Simulation summary

We ran r2SCAN+U on CuSmO3 (Pnma) (remark: 4f moments left out) and found that its total magnetic moment per atom is 0.00 Bohr magnetons per atom.
We ran r2SCAN on Zr3Li4S8 (R-3m) and found that its total magnetic moment per atom is 0.00 Bohr magnetons per atom.
When FeCuBaO3 (Pc) is calculated with r2SCAN+U, the total magnetic moment per atom is 0.00 Bohr magnetons per atom.
When Cu3Cr (Pm-3m) is calculated with optB88-vdW+SOC (remark: not the ground state), the total magnetic moment per atom is 1.04 Bohr magnetons per atom.